Simulation summary

Q: What does HSE06+D3 give for As2O3 [R3m, no. 160]?
A: The volume of the conventional unit cell (hexagonal axes) is 277.0 Å³, the number of formula units Z is 3 and the volume per atom is 18.46 Å³.

Task: estimate the DFT-r2SCAN result for C3Nb2Ti2 [R-3m, no. 166].
Answer: volume of the conventional unit cell (hexagonal axes) 248.8 Å³ and number of atoms in the cell 21

Task: estimate the DFT-PBEsol result for C2Re3W [P6_3/mmc, no. 194].
Answer: volume of the conventional unit cell 139.1 Å³ and number of atoms in the cell 12

Task: estimate the DFT (LDA) result for RhTaW2 [P4/mmm, no. 123].
Answer: volume of the conventional unit cell 61.97 Å³ and number of atoms in the cell 4

Task: estimate the PET-OMat-S (machine-learned potential) result for MgCd3Se4 [C2/m].
Answer: volume of the conventional unit cell 369.4 Å³, number of formula units Z 2 and volume per atom 23.09 Å³

Task: estimate the DFT-HSE06 result for TiWMn [I4mm].
Answer: volume of the conventional unit cell (Z = 2) 83.97 Å³

Q: What does r2SCAN+D3(BJ) give for ordered BiInS0.5Te2.5 [P2/m, no. 10]?
A: The volume of the conventional unit cell (10 atoms) is 316.3 Å³.

Task: estimate the DFT-PBEsol result for SrHfO3 [R3m].
Answer: volume of the conventional unit cell (hexagonal axes) 208.0 Å³, number of formula units Z 3 and volume per atom 13.87 Å³